{"compound": "CaH2P2O7", "space_group": "C2/c", "method": "r2SCAN", "cell volume (48 atoms) [Å³]": 573.1}
{"compound": "Ba₂TiPbO₆", "space_group": "P4/mmm, no. 123", "method": "SCAN", "cell volume (Z = 1) [Å³]": 141.5, "volume per atom [Å³]": 14.15}
{"compound": "CsMgInBr2Cl4", "space_group": "C2", "method": "LDA+U", "cell volume (18 atoms) [Å³]": 560.9, "volume per atom [Å³]": 31.16}
{"compound": "In₃GaAsN₂Sb", "space_group": "Cm, no. 8", "method": "PBEsol", "cell volume (Z = 2) [Å³]": 335.2}
{"compound": "Ta₂VMn₃", "space_group": "P-3m1, no. 164", "method": "r2SCAN", "cell volume [Å³]": 80.04, "number of atoms in the cell": 6}
{"compound": "RbKAl₂Br₈", "space_group": "Cmmm, no. 65", "method": "rVV10", "cell volume [Å³]": 782.4, "number of atoms in the cell": 24, "volume per atom [Å³]": 32.60}
{"compound": "titanium(IV) sulfide", "space_group": "I4₁/amd, no. 141", "method": "r2SCAN", "cell volume (Z = 4) [Å³]": 240.8, "volume per atom [Å³]": 20.07}
{"compound": "Sn2Mo2S5Se3", "space_group": "Cm", "method": "rVV10", "cell volume (24 atoms) [Å³]": 548.1}